{"compound": "BaGeP", "space_group": "P2_1/m, no. 11", "method": "r2SCAN+rVV10", "ρλ along the worst axis [×10⁻¹⁶ Ω m²]": 61.3}
{"compound": "CuNi3Pd2Te8", "space_group": "R3m, no. 160", "method": "DFT (r2SCAN)", "ρλ along the worst axis [×10⁻¹⁶ Ω m²]": 21.4, "transport spin polarisation [%]": 3}
{"compound": "PuPO", "space_group": "Cmcm, no. 63", "method": "DFT (r2SCAN)", "ρλ along the worst axis [×10⁻¹⁶ Ω m²]": 40.6, "transport spin polarisation [%]": -56}
{"compound": "ZrAsP", "space_group": "Pnma, no. 62", "method": "DFT (r2SCAN)", "ρλ along the worst axis [×10⁻¹⁶ Ω m²]": 140}
{"compound": "Cs3Cu2CdBr9", "space_group": "P-3m1, no. 164", "method": "r2SCAN+U+rVV10", "ρλ along the worst axis [×10⁻¹⁶ Ω m²]": 83.3}
{"compound": "Sr2IrSbN", "space_group": "P4/mmm, no. 123", "method": "r2SCAN+rVV10", "ρλ along the worst axis [×10⁻¹⁶ Ω m²]": 56.2}
{"compound": "Fe4RuIr3", "space_group": "I4/mmm, no. 139", "method": "DFT (r2SCAN)", "ρλ along the worst axis [×10⁻¹⁶ Ω m²]": 25.1}
{"compound": "La5Sn11", "space_group": "Immm, no. 71", "method": "DFT (r2SCAN)", "ρλ along the worst axis [×10⁻¹⁶ Ω m²]": 75.1}
{"compound": "Sc2PdGe", "space_group": "P2_1/m, no. 11", "method": "DFT (r2SCAN)", "ρλ along the worst axis [×10⁻¹⁶ Ω m²]": 182}
{"compound": "Pd6AuZn", "space_group": "P4/mmm", "method": "DFT (r2SCAN)", "ρλ along the worst axis [×10⁻¹⁶ Ω m²]": 7.87}
{"compound": "Pd12AgSn3", "space_group": "P4/mmm, no. 123", "method": "DFT (r2SCAN)", "ρλ along the worst axis [×10⁻¹⁶ Ω m²]": 19.4}
{"compound": "YScRuIn", "space_group": "P4mm", "method": "DFT (r2SCAN)", "ρλ along the worst axis [×10⁻¹⁶ Ω m²]": 21.1}
{"compound": "Sc4Pt2Zn3", "space_group": "P-3m1, no. 164", "method": "DFT (r2SCAN)", "ρλ along the worst axis [×10⁻¹⁶ Ω m²]": 23.5}
{"compound": "Zr2PdAu3Al2", "space_group": "P3m1, no. 156", "method": "DFT (r2SCAN)", "ρλ along the worst axis [×10⁻¹⁶ Ω m²]": 36.8}
{"compound": "TaMo6", "space_group": "I4/mmm, no. 139", "method": "DFT (r2SCAN)", "ρλ along the worst axis [×10⁻¹⁶ Ω m²]": 10.7}
{"compound": "Ti3ZnB4", "space_group": "Pmmm", "method": "DFT (r2SCAN)", "ρλ along the worst axis [×10⁻¹⁶ Ω m²]": 44.6}
{"compound": "BaSrIn", "space_group": "C2/m, no. 12", "method": "DFT (r2SCAN)", "ρλ along the worst axis [×10⁻¹⁶ Ω m²]": 183, "transport spin polarisation [%]": 95}
{"compound": "ScTiGa6", "space_group": "P4/mmm, no. 123", "method": "DFT (r2SCAN)", "ρλ along the worst axis [×10⁻¹⁶ Ω m²]": 13.8}
{"compound": "TaNiAs2", "space_group": "P-3m1, no. 164", "method": "DFT (r2SCAN)", "ρλ along the worst axis [×10⁻¹⁶ Ω m²]": 12.3}
{"compound": "Hf8MoPt2", "space_group": "C2/m, no. 12", "method": "DFT (r2SCAN)", "ρλ along the worst axis [×10⁻¹⁶ Ω m²]": 47.3}
{"compound": "Ag4FeF8", "space_group": "C2/m", "method": "r2SCAN+U", "ρλ along the worst axis [×10⁻¹⁶ Ω m²]": 126, "transport spin polarisation [%]": 99}
{"compound": "UCuAsN", "space_group": "P4/nmm", "method": "DFT (r2SCAN)", "ρλ along the worst axis [×10⁻¹⁶ Ω m²]": 53.2, "transport spin polarisation [%]": 5}
{"compound": "Mg2Ni5B2As", "space_group": "P4/mbm, no. 127", "method": "DFT (r2SCAN)", "ρλ along the worst axis [×10⁻¹⁶ Ω m²]": 17.6}
{"compound": "Pt4AlSi", "space_group": "P4/mmm, no. 123", "method": "DFT (r2SCAN)", "ρλ along the worst axis [×10⁻¹⁶ Ω m²]": 16.8}